{"compound": "Mo₂CrCN₂", "space_group": "Imm2, orthorhombic", "method": "MACE-MPA-0 (machine-learned potential)", "unit cell volume [Å³]": 117.7, "number of formula units Z": 2, "volume per atom [Å³]": 9.807}
{"compound": "SnSiO₄", "space_group": "P6₃, hexagonal", "method": "optB88-vdW", "cell volume [Å³]": 228.3, "number of formula units Z": 2, "volume per atom [Å³]": 19.02}
{"compound": "AlCuMg₂Se₄", "space_group": "I-42m, tetragonal", "method": "r2SCAN", "volume of the conventional unit cell [Å³]": 381.4, "number of formula units Z": 2}
{"compound": "V₄TiHf", "space_group": "F-43m, cubic", "method": "PBEsol", "volume of the unit cell [Å³]": 361.1, "number of formula units Z": 4}
{"compound": "PtBa", "space_group": "Pm-3m, cubic", "method": "r2SCAN+rVV10", "cell volume V [Å³]": 54.68, "number of atoms in the cell": 2}
{"compound": "Sc3HfGeSi7", "space_group": "Pmm2", "method": "r2SCAN", "unit cell volume [Å³]": 201.6, "number of formula units Z": 1}
{"compound": "Rh₂FeSe₄", "space_group": "C2/m, monoclinic", "method": "r2SCAN", "cell volume [Å³]": 267.3, "number of atoms in the cell": 14, "volume per atom [Å³]": 19.09}
{"compound": "potassium trichloride (KCl₃)", "space_group": "Pbca, orthorhombic", "method": "r2SCAN+rVV10", "unit-cell volume [Å³]": 444.0, "number of formula units Z": 4, "volume per atom [Å³]": 27.75}
{"compound": "Ru₄NbTaTi₂", "space_group": "P4/mmm, tetragonal", "method": "PBEsol", "unit cell volume (8 atoms) [Å³]": 118.6}
{"compound": "MgNa₂SiSe₄", "space_group": "C2, monoclinic", "method": "r2SCAN", "unit cell volume [Å³]": 412.3, "number of formula units Z": 2}
{"compound": "AlV₃", "space_group": "P4/mmm, tetragonal", "method": "PBEsol", "unit cell volume (Z = 1) [Å³]": 54.06}
{"compound": "LiTa6O15", "space_group": "Pmc21", "method": "r2SCAN", "unit cell volume [Å³]": 584.3, "number of atoms in the cell": 44}
{"compound": "monoclinic AlNbO4", "space_group": "C2/m", "method": "HSE06", "unit cell volume (Z = 4) [Å³]": 280.1, "volume per atom [Å³]": 11.67}
{"compound": "antiperovskite ZnNi₃N", "method": "r2SCAN", "volume of the unit cell [Å³]": 51.85, "number of formula units Z": 1}
{"compound": "Ni₃Mo₂O₁₁Se", "space_group": "P-1, triclinic", "method": "r2SCAN+U", "unit cell volume (34 atoms) [Å³]": 400.9}
{"compound": "SnBa", "space_group": "Cmcm, orthorhombic", "method": "r2SCAN", "unit cell volume (Z = 4) [Å³]": 319.6}